melt-quenched amorphous O0.6667Hf0.3333, substitutional Au impurity at the Hf site, averaged over sites by HSE06 (remark: this method missed its lab check; a learned potential made the glass) -> vertical level above valence band (charge 0 to -1) 2.41 eV, vertical level below conduction band (charge 0 to -1) 3.22 eV, vertical level above valence band (charge -1 to -2) 4.52 eV, vertical level below conduction band (charge -1 to -2) 1.10 eV, vertical level above valence band (charge -2 to -1) 1.50 eV, vertical level below conduction band (charge -2 to -1) 4.12 eV
melt-quenched amorphous O0.6Al0.4, Al self-interstitial, averaged over sites by HSE06 (remark: this method missed its lab check; a learned potential made the glass; only 2 of 6 sites gave a value) -> vertical level above valence band (charge +2 to +1) 4.80 eV, vertical level below conduction band (charge +2 to +1) 0.80 eV
amorphous Al2SiO5, As on Al's site, mean over sites by HSE06 (remark: this method missed its lab check; a learned potential made the glass; HSE06 spreads holes too much in silica; only 1 of 6 sites gave a value) -> vertical level above valence band (charge 0 to -1) 6.49 eV, vertical level below conduction band (charge 0 to -1) -0.72 eV
amorphous Zr2Al2O7, Mg on Al's site, mean over sites by HSE06 (remark: this method missed its lab check; a learned potential made the glass) -> vertical level above valence band (charge 0 to -1) 2.73 eV, vertical level below conduction band (charge 0 to -1) 2.59 eV
melt-quenched amorphous O0.6667Zr0.3333, substitutional Sn impurity at the Zr site, averaged over sites by HSE06 (remark: this method missed its lab check; a learned potential made the glass; only 2 of 6 sites gave a value) -> vertical level above valence band (charge +1 to 0) 2.27 eV, vertical level below conduction band (charge +1 to 0) 3.02 eV
amorphous TiO2, Re on Ti's site, mean over sites by HSE06 (remark: this method missed its lab check; a learned potential made the glass; only 1 of 6 sites gave a value) -> vertical level above valence band (charge 0 to -1) 4.17 eV, vertical level below conduction band (charge 0 to -1) 0.02 eV
melt-quenched amorphous O0.5714In0.1429Ga0.1429Zn0.1429, substitutional Na impurity at the Zn site, averaged over sites by HSE06 (remark: this method missed its lab check; a learned potential made the glass; only 1 of 6 sites gave a value) -> vertical level above valence band (charge -1 to 0) 0.13 eV, vertical level below conduction band (charge -1 to 0) 2.63 eV